Calculated properties

full-Heusler Ru₂VGe was studied in HSEsol, where its conventional cell volume equals 208.0 Å³ and its number of atoms in the cell equals 16. Within rev-vdW-DF2, δ-GaSe in P63mc is found to have a conventional cell volume (Z = 8) of 399.3 Å³. HfRu3Si4 in Pm was studied in DFT (PBEsol), where its conventional cell volume equals 119.3 Å³ and its number of atoms in the cell equals 8. Within PET-OMAD-S (machine-learned potential), intermetallic ScAu₂Zn₂Ga in No. 164 is found to have a conventional cell volume (Z = 1) of 99.46 Å³.